Simulation summary

Crystal	Symmetry	System	Theory	Remark	Result
KPt<sub>2</sub>Se<sub>3</sub>	#166	free holes	HSE06 + SOC	-	Seebeck coefficient (1e+18 cm⁻³ doping, 600 K) 682 μV/K; Seebeck coefficient (1e+19 cm⁻³ doping, 600 K) 484 μV/K; Seebeck coefficient (1e+20 cm⁻³ doping, 600 K) 289 μV/K; Seebeck coefficient (1e+21 cm⁻³ doping, 600 K) 115 μV/K
Ta2O5	Cm	electrons	r2SCAN + SOC	-	Seebeck coefficient (1e+18 cm⁻³ doping, 600 K) -736 μV/K; Seebeck coefficient (1e+19 cm⁻³ doping, 600 K) -537 μV/K; Seebeck coefficient (1e+20 cm⁻³ doping, 600 K) -340 μV/K; Seebeck coefficient (1e+21 cm⁻³ doping, 600 K) -146 μV/K
AgGaSe<sub>3</sub>Zn	#8	negative charge carriers (e⁻)	HSE06 + SOC	-	Seebeck coefficient (1e+18 cm⁻³ doping, 600 K) -323 μV/K; Seebeck coefficient (1e+19 cm⁻³ doping, 600 K) -146 μV/K; Seebeck coefficient (1e+20 cm⁻³ doping, 600 K) -47 μV/K
Y2Ge2O7	C2/m	holes	HSE06 + SOC	-	Seebeck coefficient (1e+18 cm⁻³ doping, 600 K) 789 μV/K; Seebeck coefficient (1e+19 cm⁻³ doping, 600 K) 591 μV/K; Seebeck coefficient (1e+20 cm⁻³ doping, 600 K) 393 μV/K; Seebeck coefficient (1e+21 cm⁻³ doping, 600 K) 202 μV/K
O<sub>9</sub>Se<sub>3</sub>Te	#9	free holes	HSE06 + SOC	The holes are so heavy that they may hop rather than move in bands, which the calculation assumes	Seebeck coefficient (1e+18 cm⁻³ doping, 600 K) 787 μV/K; Seebeck coefficient (1e+19 cm⁻³ doping, 600 K) 588 μV/K; Seebeck coefficient (1e+20 cm⁻³ doping, 600 K) 389 μV/K; Seebeck coefficient (1e+21 cm⁻³ doping, 600 K) 186 μV/K
La2BiN	P4/nmm	electrons	r2SCAN + SOC	The undoped crystal's own electrons and holes change the coefficient by 10 μV/K or more up to 10²⁰ per cm³ at 300 K, up to 10²⁰ at 600 K and up to 10²⁰ at 900 K, and the second set's often at heavier doping and lower temperature too. Those values, of which some even have their sign reversed, hang on the overlap, and on giving electrons and holes the same relaxation time. r2SCAN can close a real gap	Seebeck coefficient (1e+18 cm⁻³ doping, 600 K) -7 μV/K; Seebeck coefficient (1e+19 cm⁻³ doping, 600 K) -9 μV/K; Seebeck coefficient (1e+20 cm⁻³ doping, 600 K) -27 μV/K; Seebeck coefficient (1e+21 cm⁻³ doping, 600 K) -46 μV/K
C<sub>3</sub>Ca<sub>3</sub>N<sub>3</sub>Rh	#176	negative charge carriers (e⁻)	r2SCAN + SOC	The undoped crystal's own electrons and holes change the coefficient by 10 μV/K or more up to 10¹⁹ per cm³ at 900 K, and the second set's often at heavier doping and lower temperature too. Those values hang on the gap, and on giving electrons and holes the same relaxation time. r2SCAN usually makes a gap too narrow. HSE06 gives these bands a gap of 1.29 eV	Seebeck coefficient (1e+18 cm⁻³ doping, 600 K) -558 μV/K; Seebeck coefficient (1e+19 cm⁻³ doping, 600 K) -365 μV/K; Seebeck coefficient (1e+20 cm⁻³ doping, 600 K) -180 μV/K; Seebeck coefficient (1e+21 cm⁻³ doping, 600 K) -54 μV/K
As<sub>2</sub>Ge	#55	free holes	r2SCAN + SOC	The undoped crystal's own electrons and holes change the coefficient by 10 μV/K or more up to 10¹⁸ per cm³ at 900 K, and the second set's often at heavier doping and lower temperature too. Those values hang on the gap, and on giving electrons and holes the same relaxation time. r2SCAN usually makes a gap too narrow. HSE06 gives these bands a gap of 1.24 eV	Seebeck coefficient (1e+18 cm⁻³ doping, 600 K) 614 μV/K; Seebeck coefficient (1e+19 cm⁻³ doping, 600 K) 416 μV/K; Seebeck coefficient (1e+20 cm⁻³ doping, 600 K) 227 μV/K; Seebeck coefficient (1e+21 cm⁻³ doping, 600 K) 56 μV/K
Mo<sub>4</sub>O<sub>15</sub>Y<sub>2</sub>	#14	negative charge carriers (e⁻)	r2SCAN + SOC	-	Seebeck coefficient (1e+18 cm⁻³ doping, 600 K) -705 μV/K; Seebeck coefficient (1e+19 cm⁻³ doping, 600 K) -507 μV/K; Seebeck coefficient (1e+20 cm⁻³ doping, 600 K) -309 μV/K; Seebeck coefficient (1e+21 cm⁻³ doping, 600 K) -115 μV/K
BeHg<sub>4</sub>Se<sub>5</sub>	#82	free holes	HSE06 + SOC	-	Seebeck coefficient (1e+18 cm⁻³ doping, 600 K) 541 μV/K; Seebeck coefficient (1e+19 cm⁻³ doping, 600 K) 390 μV/K; Seebeck coefficient (1e+20 cm⁻³ doping, 600 K) 206 μV/K; Seebeck coefficient (1e+21 cm⁻³ doping, 600 K) 83 μV/K
Bi<sub>2</sub>Ca<sub>2</sub>O<sub>5</sub>	#14	free holes	HSE06 + SOC	-	Seebeck coefficient (1e+18 cm⁻³ doping, 600 K) 648 μV/K; Seebeck coefficient (1e+19 cm⁻³ doping, 600 K) 450 μV/K; Seebeck coefficient (1e+20 cm⁻³ doping, 600 K) 258 μV/K; Seebeck coefficient (1e+21 cm⁻³ doping, 600 K) 91 μV/K
Li<sub>4</sub>P<sub>2</sub>Sr	#166	free holes	HSE06 + SOC	-	Seebeck coefficient (1e+18 cm⁻³ doping, 600 K) 606 μV/K; Seebeck coefficient (1e+19 cm⁻³ doping, 600 K) 408 μV/K; Seebeck coefficient (1e+20 cm⁻³ doping, 600 K) 218 μV/K; Seebeck coefficient (1e+21 cm⁻³ doping, 600 K) 70 μV/K
ordered CuIn<sub>0.5</sub>Ga<sub>0.5</sub>Se<sub>2</sub>	#121	negative charge carriers (e⁻)	r2SCAN + SOC	The undoped crystal's own electrons and holes change the coefficient by 10 μV/K or more up to 10¹⁸ per cm³ at 600 K and up to 10¹⁹ at 900 K, and the second set's often at heavier doping and lower temperature too. Those values hang on the gap, and on giving electrons and holes the same relaxation time. r2SCAN usually makes a gap too narrow. HSE06 gives these bands a gap of 0.78 eV	Seebeck coefficient (1e+18 cm⁻³ doping, 600 K) -95 μV/K; Seebeck coefficient (1e+19 cm⁻³ doping, 600 K) -100 μV/K
zinc-blende SZn	-	negative charge carriers (e⁻)	r2SCAN + SOC	-	Seebeck coefficient (1e+18 cm⁻³ doping, 600 K) -377 μV/K; Seebeck coefficient (1e+19 cm⁻³ doping, 600 K) -190 μV/K; Seebeck coefficient (1e+20 cm⁻³ doping, 600 K) -60 μV/K
BeCd<sub>2</sub>O<sub>3</sub>	#36	negative charge carriers (e⁻)	HSE06 + SOC	-	Seebeck coefficient (1e+18 cm⁻³ doping, 600 K) -426 μV/K; Seebeck coefficient (1e+19 cm⁻³ doping, 600 K) -234 μV/K; Seebeck coefficient (1e+20 cm⁻³ doping, 600 K) -83 μV/K
LaLiO<sub>2</sub>	#14	negative charge carriers (e⁻)	HSE06 + SOC	-	Seebeck coefficient (1e+18 cm⁻³ doping, 600 K) -692 μV/K; Seebeck coefficient (1e+19 cm⁻³ doping, 600 K) -494 μV/K; Seebeck coefficient (1e+20 cm⁻³ doping, 600 K) -300 μV/K; Seebeck coefficient (1e+21 cm⁻³ doping, 600 K) -129 μV/K